Simulation summary

Q: What does r2SCAN+U give for VPO4 [I-4, tetragonal]?
A: The unit cell volume is 200.0 Å³, the number of formula units Z is 2 and the volume per atom is 16.67 Å³.

Q: What does DFT (PBEsol) give for MnCo7 [P4/mmm, tetragonal]?
A: The unit cell volume (Z = 1) is 82.33 Å³.

Q: What does r2SCAN+rVV10 give for rock-salt EuTe [Fm-3m, cubic]?
A: The unit cell volume is 275.5 Å³, the number of atoms in the cell is 8 and the volume per atom is 34.44 Å³.

Q: What does hybrid DFT (HSE06) give for BaOsF6 [R-3m, rhombohedral]?
A: The unit cell volume (hexagonal axes, 24 atoms) is 362.5 Å³ and the volume per atom is 15.10 Å³.

Task: estimate the revTPSS result for MgB2C2 [Pnnm].
Answer: unit cell volume (10 atoms) 91.98 Å³

Q: What does DFT (PBEsol) give for perovskite CsCdF3?
A: The unit cell volume is 89.40 Å³, the number of atoms in the cell is 5 and the volume per atom is 17.88 Å³.

Task: estimate the DFT (PBEsol) result for Sr2LuGaO5 [Ima2, orthorhombic].
Answer: unit cell volume 532.8 Å³ and number of atoms in the cell 36

Task: estimate the EAM (force field) result for CoNi2Cu [Cmmm, orthorhombic].
Answer: unit cell volume 89.39 Å³, number of formula units Z 2 and volume per atom 11.17 Å³